Calculated properties

Calculations on BaLaCuS3 [No. 63] with r2SCAN+rVV10 yield a bulk modulus of 54 GPa.
Calculations on YTeCl [No. 11] with r2SCAN+D4 yield a static permittivity of 8.9.
With GLLB-SC, we obtain for rock-salt CaO [No. 225] a hole mass (harmonic mean over directions) of 0.815 m_e.
With PBE, we obtain for LiF [Fm-3m] (at 20 GPa) a Poisson's ratio (Hill average) of 0.255, a longitudinal speed of sound in a polycrystal of 9.052 km/s, a transverse speed of sound in a polycrystal of 5.194 km/s and an elastic Debye temperature of 902.4 K. As measured, LiF (Fm-3m) at ambient pressure has a Poisson's ratio of 0.225, a transverse speed of sound of 4.31 km/s and a Debye temperature of 730 K (approximate, at or below 40 K). As measured, LiF (rock salt, Fm-3m) at ambient pressure has a longitudinal speed of sound of 7.15 km/s (polycrystal).
Calculations on MnHf(BO3)2 [No. 148] with PBE yield a density of 5.52 g/cm³, an energy above competing phases of 13 meV/atom and a cohesive energy of 6.66 eV/atom.
Calculations on LiTl2ScCl6 [No. 148] with HSE06 yield a theoretical band gap of 5.00 eV.
With PBEsol, we obtain for O_N (site 2 of 2) in In3NP2 [No. 6] (1 in every 4 substituted) a substitution energy of -2.36 eV.
With PBEsol+DMFT at 600 K, paramagnetic, we obtain for NaMnRuBr6 [P312] (double counting: following, kelvin: 600) a paramagnet's largest lasting local moment along one axis by DMFT of 4.8 μB and a largest instantaneous local moment along one axis by DMFT of 4.84 μB.
Calculations on Na2RuTaO6 [No. 14] with HSE06 yield an energy of formation of -1.97 eV per atom.
Calculations on TiTaNb2 [No. 99] (same cell size and shape as TiTaMo2) with PBEsol yield a resistivity at 300 K of 33.3 μΩ cm.
With LDA, we obtain for the type-B CoSi2/Si interface with 1/3 ML Al in plane 2 and a doping concentration of 3 × 10²⁰ cm⁻³ a work of separation of 3.21 J/m², a Fermi level's depth in the slab's own bands of 0.021 eV, a log10 of the n-type contact resistivity of -8.84 Ω cm² and a log10 of the p-type contact resistivity of -9.18 Ω cm².
Calculations on YHgBr3 [No. 147] with r2SCAN+rVV10 yield a net moment of 0.00 μB per atom.
With r2SCAN, we obtain for LiCuAl2 [No. 65] a net moment of 0.00 μB per atom.
Calculations on AgScSe2 [No. 164] with HSEsol yield a volume of 21.1 Å³ per atom.
Calculations on LuNi2Si2 [No. 139] with r2SCAN yield a density of 8.12 g/cm³, a cohesive energy of 5.44 eV/atom and a states at Fermi level of 0.59 per eV per atom.
Calculations on a 2D slab of Sn3Se2S4 [No. 2] (1 ML) with LDA yield a theoretical smallest direct gap of 1.448 eV.
Calculations on LiYbAs [Pnma] with r2SCAN+rVV10 yield a net moment of 0.00 μB per atom.
Calculations on LaRuIrBe2 [I-4m2] with r2SCAN yield a net moment of 0.00 μB per atom.
With r2SCAN+rVV10, we obtain for berndtite (SnS2) [No. 164] an energy of formation of -0.52 eV per atom. Experiment gives it a formation enthalpy of -40 kcal/mol (298 K).
Calculations on AgBiOSe [No. 129] with vdW-DF-cx yield a density of 9.17 g/cm³ and an energy above competing phases of -10 meV/atom.
Calculations on BeZn3S4 [No. 215] with PBEsol yield a longitudinal speed of sound in a polycrystal of 5.952 km/s, a transverse speed of sound in a polycrystal of 3.233 km/s and an elastic Debye temperature of 410.7 K.
With r2SCAN, we obtain for wurtzite LaN a density of 5.79 g/cm³ and a cohesive energy of 5.86 eV/atom. Experiment gives LaN (Fm-3m) a density of 6.813 g/cm³ (X-ray) and a cohesive energy of 6.26 eV per atom.
With PBE, we obtain for Co2BiTe [No. 187] a self-consistent anisotropy field in PBE of 37.2 T, a self-consistent magnetic hardness κ in PBE of 7.13, a self-consistent bound on the energy product in PBE of 27 kJ/m³ and a magnetisation μ0M in PBE of 0.37 T.
Calculations on anatase TiO2 with PBEsol yield a static permittivity of 48.6. As measured, it has a static permittivity of 31 (anatase, 298 K, at 1 MHz).